DFT results

r2SCAN predicts that GeLa4N2 (space group Cmcm) has a shortest La–N bond length of 2.38 Å and a shortest La–Ge bond length of 2.98 Å.

r2SCAN+rVV10 gives Ag2SnTe2Se (space group Cmc21) a shortest Sn–Se bond length of 2.63 Å, a shortest Ag–Se bond length of 2.66 Å and a shortest Sn–Te bond length of 2.72 Å.